Computed values

revPBE+D3(BJ) predicts that hcp Cd (space group P63/mmc) has a cell volume (2 atoms) of 42.10 Å³.
revPBE predicts that MgZnBiSbN4 (space group I-4m2) has a cell volume (16 atoms) of 211.9 Å³.
r²SCAN predicts that orthorhombic tantalum pentoxide (Ta2O5) (space group No. 65) has a cell volume of 193.0 Å³, a number of atoms in the cell of 14 and a volume per atom of 13.79 Å³.
PBE predicts that tetragonal copper gallium diselenide (CuGaSe2) (space group No. 141) has a cell volume (Z = 4) of 301.0 Å³.
r²SCAN gives cubic potassium hydride (KH) (space group No. 225) a cell volume of 177.6 Å³, a number of formula units Z of 4 and a volume per atom of 22.20 Å³.
r2SCAN+rVV10 predicts that Ba2Cd3Bi4 (space group Cmce) has a cell volume (Z = 4) of 1133 Å³.
SevenNet-0 (machine-learned potential) gives hexagonal HfSiC2 (space group No. 186) a cell volume (8 atoms) of 104.1 Å³.
EAM (force field) gives monoclinic Ni5Pd2Pt2 (space group No. 12) a cell volume of 225.3 Å³ and a number of atoms in the cell of 18.
SevenNet-0 (machine-learned potential) gives rhombohedral La2RuBiO6 (space group No. 146) a cell volume (hexagonal axes) of 459.6 Å³ and a number of atoms in the cell of 30.
r²SCAN predicts that rhombohedral Pb3Si5Ge8 (space group No. 160) has a cell volume (hexagonal axes) of 1195 Å³, a number of atoms in the cell of 48 and a volume per atom of 24.90 Å³.
PET-OMat-S (machine-learned potential) predicts that Pb4SnSe2Te3 (space group R3m) has a cell volume (hexagonal axes) of 981.7 Å³ and a number of atoms in the cell of 30.
MACE-MPA-0 (machine-learned potential) gives trigonal ordered GaAs0.5Sb0.5 (space group No. 156) a cell volume (4 atoms) of 107.4 Å³.
PBEsol gives NaScTe2 (space group R-3m) a cell volume (hexagonal axes, Z = 3) of 335.5 Å³.
MACE-MPA-0 (machine-learned potential) gives orthorhombic CdZnMg2S3Se (space group No. 38) a cell volume (16 atoms) of 384.9 Å³.
PET-OMat-S (machine-learned potential) gives tetragonal AlGaBaSe4 (space group No. 125) a cell volume of 423.7 Å³ and a number of formula units Z of 2.
SevenNet-l3i5 (machine-learned potential) predicts that monoclinic Ga2CoRh3 (space group No. 10) has a cell volume (6 atoms) of 81.74 Å³ and a volume per atom of 13.62 Å³.
r2SCAN+rVV10 predicts that tetragonal K3RbTe2 (space group No. 115) has a cell volume of 277.3 Å³ and a number of formula units Z of 1.
r²SCAN predicts that orthorhombic Zn5La4Ge6 (space group No. 36) has a cell volume (Z = 4) of 1340 Å³.
PBEsol gives Cd2HgMnS4 (space group R3m) (remark: not the ground state) a cell volume (hexagonal axes) of 572.8 Å³ and a number of atoms in the cell of 24.
PBEsol gives trigonal ordered Cd0.5Hg0.5Te (space group No. 156) a cell volume of 137.8 Å³ and a number of atoms in the cell of 4.
r²SCAN predicts that hexagonal Ga2CuZr6 (space group No. 189) has a cell volume (Z = 1) of 181.8 Å³.
MACE-MPA-0 (machine-learned potential) gives tetragonal IrK2Br5 (space group No. 123) a cell volume of 282.0 Å³ and a number of atoms in the cell of 8.
PBEsol predicts that ZrGe3O8 (space group Pmmm) has a cell volume of 124.3 Å³ and a number of atoms in the cell of 12.
LDA predicts that tetragonal Pb3NiBa (space group No. 107) has a cell volume of 263.9 Å³ and a number of atoms in the cell of 10.
r²SCAN gives trigonal SnRu4Zr3Te2 (space group No. 156) a cell volume (10 atoms) of 192.0 Å³ and a volume per atom of 19.20 Å³.
PET-MAD-S 1.6 (machine-learned potential) gives trigonal Cd7MgS6Se2 (space group No. 156) a cell volume of 413.2 Å³, a number of formula units Z of 1 and a volume per atom of 25.82 Å³.
PBE predicts that tetragonal MnPt2Ni9 (space group No. 123) has a cell volume (Z = 1) of 143.5 Å³ and a volume per atom of 11.95 Å³.
r²SCAN predicts that Zn2Pb2Bi3As (space group C2) has a cell volume (16 atoms) of 535.1 Å³.
r2SCAN+rVV10 gives TlGa5Te8 (space group P2) a cell volume of 459.3 Å³ and a number of formula units Z of 1.
r²SCAN predicts that MoSi2-type Al2Fe has a cell volume of 75.90 Å³ and a number of formula units Z of 2.
WC predicts that BaCdO2 (space group P3121) has a cell volume (Z = 3) of 232.9 Å³.
PET-OMat-S (machine-learned potential) predicts that rhombohedral CrVNb3N5 (space group No. 160) has a cell volume (hexagonal axes, 30 atoms) of 303.9 Å³.